Calculated properties

HSE06 predicts that ScInN2 (P3m1) (at 4 GPa) has a computed band-gap energy of 2.56 eV.

r²SCAN predicts that Ag2Nb4O11 (Cc) has a clamped-ion dielectric permittivity ε(∞) of 6.09, an ionic dielectric constant of 139, an index of refraction of 2.47, a n_max − n_min of 0.126, an optical reflectivity at photon energies below Eg of 0.179 and an electronic polarisability of 31.3 Å³ per formula unit.

r2SCAN + spin-orbit coupling gives holes in Ba4ZrTi3O12 (I4mm) a thermoelectric power at 900 K and a carrier density of 1e+18 cm⁻³ of 785 μV K⁻¹, a thermoelectric power at 900 K and a carrier density of 1e+19 cm⁻³ of 587 μV K⁻¹, a thermoelectric power at 900 K and a carrier density of 1e+20 cm⁻³ of 389 μV K⁻¹ and a thermoelectric power at 900 K and a carrier density of 1e+21 cm⁻³ of 200 μV K⁻¹.

r2SCAN+rVV10 with HSE06 band edges gives LiC (011)/B4C (010), coincidence cell 2 a valence-band edge of LiC above that of B4C of -2.68 eV and a conduction-band edge of LiC above that of B4C of -1.82 eV.

r²SCAN predicts that Y3InC2 (Cmcm) has a ΔEf of -0.50 eV/atom.

r2SCAN+rVV10 gives RbNp2Cl7 (Cmmm) a ΔEf of -2.41 eV/atom.

r2SCAN with HSE06 band edges gives a tin substitutional on indium in ScIn(BO3)2 (R-3) (at the chemical potential limit most favorable to the defect) a defect formation energy at the valence band maximum (q = +1) of -3.18 eV, a defect formation energy at the valence band maximum (q = 0) of 1.36 eV and a defect formation energy at the valence band maximum (q = -1) of 5.34 eV.

r²SCAN predicts that TaVFe2Sb2 (Pm) has a Curie–Weiss temperature of -2350 K.